Computed values

Cs4HgSb2 (R-3m)
functional: r²SCAN+rVV10
n(Cs 5p) per atom summed over filled states: 6.0
centre of gravity of the occupied Cs 5p states with respect to the top of the valence band: -9.62 eV
n(Hg 5d) per atom summed over filled states: 9.9
centre of gravity of the occupied Hg 5d states with respect to the top of the valence band: -7.12 eV
n(Sb 5s) per atom summed over filled states: 1.8
centre of gravity of the occupied Sb 5s states with respect to the top of the valence band: -7.93 eV

Sc6Ge2BiTe3 (C2/m)
functional: r²SCAN
n(Te 5p) per atom summed over filled states: 4.7
occupied Te 5p band center relative to the Fermi level: -3.90 eV

Fe6Co (R-3m)
functional: r²SCAN+DMFT at 600 K with a fixed double counting
minimum of the magnetic-ion character at the VBM and at the CBM (DMFT, 0 if gapless or if the gap is set by a wide band): 0.00 %
average long-lived magnetic moment of the Fe atoms from DMFT: 1.85 Bohr magnetons

ordered InP0.5As0.5 (R3m), +2% isotropic strain within the (0001) plane
functional: GFN1-xTB (tight binding)
min. optical phonon freq. at Γ (imag. as negative): 20.25 1/cm

La2PtGe3 (Imm2), using the La2PtSi3 cell parameters
functional: GGA-PBEsol
min. optical phonon freq. at Γ (imag. as negative): 14.75 1/cm

cubic perovskite BaFeO3
functional: SCAN+rVV10
D(E) averaged from about 0.4 eV below to about 0.4 eV above EF: 0.175 states/eV per atom
spin polarization ratio near the Fermi energy: 22.33 %
max. atomic spin moment ms: 3.443 Bohr magnetons

Ni4Cu (Immm)
functional: r²SCAN
electric field gradient Vzz at Cu: 0.53 ×10²¹ V/m²
asymmetry parameter η of the Cu EFG tensor: 0.70
magnitude of CQ(Cu): 2.81 MHz
highest Cu NQR frequency: 1.51 MHz

CeSiO4 (I41/amd), Cl on O's site
functional: r²SCAN with HSE06 band edges
remark: further charges may be stable
full width at half maximum of the emission band at 300 K for hole capture at charge 0: 0.49 eV

Lu9Al3O2 (P-3m1)
functional: PET-OMat-S (machine-learned potential)
G_VRH: 45.72 GPa
Young's modulus (Voigt–Reuss–Hill average): 113.6 GPa
C11: 138.7 GPa
C12: 43.70 GPa
C13: 39.27 GPa
C33: 141.1 GPa

ScNi4Al3 (R-3m)
functional: r²SCAN
shear modulus: 68.2 GPa
modulus of elasticity: 178 GPa
Poisson's ratio: 0.31
calculated density: 5.91 g/cm³
hydrostatic bulk modulus: 153 GPa
AU: 0.91

Co4AgCu (Amm2)
functional: vdW-DF-C09
D(E) averaged from about 0.2 eV below to about 0.2 eV above EF: 1.068 states/eV per atom
spin polarization ratio near the Fermi energy: -70.49 %
max. atomic spin moment ms: 1.688 Bohr magnetons

Sc2AlCrO6 (R3)
functional: r²SCAN+U
mean Bader charge on scandium atoms: 2.10 e
mean Bader charge on aluminum atoms: 2.59 e
mean Bader charge on chromium atoms: 1.86 e
mean Bader charge on oxygen atoms: -1.44 e

Ge2TeSe2S4 (C2/m)
functional: rev-vdW-DF2
D(E) averaged from about 0.4 eV below to about 0.4 eV above EF: 0.171 states/eV per atom
mixing enthalpy with respect to C2/m Ge2TeSe6 and C2/m Ge2TeS6: 17.83 meV/atom

CrP3O9 (Cc)
functional: HSE
largest sphere-integrated Cr moment magnitude: 2.45 Bohr magnetons

GaTaOBr4 (C2)
functional: r²SCAN+rVV10
theoretical E_gap: 1.43 eV

rutile SnO2 (P42/mnm), point defect C_O
functional: PBE0
remark: C_O(+4) may not be converged; the host may rearrange around C_O(+4)
ε(2+/4+) − Ev: 1.85 eV

ScHf3S6 (C2/m), (001) surface, ending in half a plane of Hf over 3 S
functional: r²SCAN
work function: 3.48 eV

Zr4TiTe8 (R-3m)
functional: r²SCAN+rVV10
electric field gradient Vzz at Ti: 1.76 ×10²¹ V/m²
asymmetry parameter η of the Ti EFG tensor: 0.00
magnitude of CQ(Ti): 10.5 MHz
highest Ti NQR frequency: 2.26 MHz

D03 Cu3Al, point defect Sc_Al, 1 out of 8
functional: PET-OMat-S (machine-learned potential)
ΔE_sub: 0.46 eV

Y3Ru3Ga8 (Immm)
functional: r²SCAN
n(Ga 4p) per atom summed over filled states: 2.1
occupied Ga 4p band center relative to the Fermi level: -3.28 eV

Li5TaO5 (C2/m), CB electrons
functional: r²SCAN+SOC
Seebeck coefficient α for a doping density of 1e+18/cm³ at 900 K: -772 uV/K
Seebeck coefficient α for a doping density of 1e+19/cm³ at 900 K: -573 uV/K
Seebeck coefficient α for a doping density of 1e+20/cm³ at 900 K: -375 uV/K
Seebeck coefficient α for a doping density of 1e+21/cm³ at 900 K: -181 uV/K

Cs3Sr2US6 (C2/m)
functional: r²SCAN+rVV10
theoretical smallest valence-to-conduction band separation at the same k-point: 1.47 eV
theoretical Eg^SOC: 1.24 eV

Ga2SiSe (I-42d), point defect N_Si, growth conditions most conducive to defect formation
functional: r²SCAN with HSE06 band edges
formation energy in the +1 charge state with the Fermi level at the valence band maximum: 1.86 eV
formation energy in the 0 charge state with the Fermi level at the valence band maximum: 3.29 eV
formation energy in the -1 charge state with the Fermi level at the valence band maximum: 4.32 eV

Cd2HfZn3 (P4/mmm)
functional: HSE
min. optical phonon freq. at Γ (imag. as negative): 59.06 1/cm

Hg2PdCu3 (P-3m1)
functional: GGA-PBEsol
D(E) averaged from about 0.2 eV below to about 0.2 eV above EF: 0.326 states/eV per atom

AuPO4 (C2/c)
functional: r²SCAN
splitting of the top two valence bands: 0.12 eV

Mg3FeCr8O16 (P1)
functional: HSE
largest sphere-integrated Fe moment magnitude: 3.32 Bohr magnetons
largest sphere-integrated Cr moment magnitude: 2.47 Bohr magnetons

Sn3Ge2Si (P3m1)
functional: PET-OMat-S (machine-learned potential)
min. optical phonon freq. at Γ (imag. as negative): 37.84 1/cm
mean phonon thermal conductivity κph at a temperature of 300 K: 25.41 W m⁻¹ K⁻¹
in-plane (⊥ c) lattice thermal conductivity at 300 K: 26.43 W m⁻¹ K⁻¹
c-axis component of the lattice thermal conductivity tensor at 300 K: 23.38 W m⁻¹ K⁻¹
mean phonon thermal conductivity κph at 300 K, excluding phonon-isotope scattering: 27.86 W m⁻¹ K⁻¹

NbAs2 (C2/m), -1.2% isotropic strain within the (001) plane
functional: GGA-PBEsol
total energy per atom referenced to zero strain: 5.125 meV/atom
avg. in-plane stress (+ = tension): -3.779 GPa

ordered Sn0.125Si0.875 (R3), +4.5% biaxial strain parallel to (0001), zero out-of-plane strain
functional: DFT-LDA
theoretical E_gap: 0.00 eV

Pb7Br2F12 (P-6)
functional: r²SCAN
conduction-band effective mass parallel to the ab plane: 2.4 m_0
me*[001]: 0.88 m_0

As3Se4 (R-3m), isolated sheet, 2-layer
functional: rVV10
remark: doubtful
cleaving energy: 0.43 J m⁻²